Computed values

BiSnAu3 in P2_1/c / DFT-r2SCAN / average Bader volume of Au 22.8 Å^3 / average Bader volume of Sn 22.3 Å^3 / average Bader volume of Bi 24.1 Å^3
C17H16AgClN2 in P-1 / r2SCAN+rVV10 / average Bader volume of Ag 25.6 Å^3 / average Bader volume of C 10.9 Å^3 / average Bader volume of N 11.1 Å^3 / average Bader volume of H 6.3 Å^3 / average Bader volume of Cl 30.6 Å^3
TiCdGdSbO7 in Imma / DFT-r2SCAN / average Bader volume of Gd 14.4 Å^3 / average Bader volume of Cd 14.4 Å^3 / average Bader volume of Ti 6.8 Å^3 / average Bader volume of Sb 8.8 Å^3 / average Bader volume of O 12.9 Å^3
Ga4Cu3Ca2 in Fmmm / DFT-r2SCAN / average Bader volume of Ca 13.8 Å^3 / average Bader volume of Cu 16.8 Å^3 / average Bader volume of Ga 20.7 Å^3
Yb2KF7 in Cmmm / DFT-r2SCAN / average Bader volume of K 21.7 Å^3 / average Bader volume of Yb 11.7 Å^3 / average Bader volume of F 16.1 Å^3
CuPO3F·2H2O in P21/c / r2SCAN+U+rVV10 / average Bader volume of Cu 10.2 Å^3 / average Bader volume of H 1.6 Å^3 / average Bader volume of P 2.8 Å^3 / average Bader volume of O 16.0 Å^3 / average Bader volume of F 15.6 Å^3
GaNiCoNb in F-43m / DFT-r2SCAN / average Bader volume of Nb 13.3 Å^3 / average Bader volume of Co 13.0 Å^3 / average Bader volume of Ni 13.0 Å^3 / average Bader volume of Ga 13.3 Å^3
CrSr2O4 in Pnma / r2SCAN+U / average Bader volume of Sr 17.0 Å^3 / average Bader volume of Cr 8.2 Å^3 / average Bader volume of O 15.5 Å^3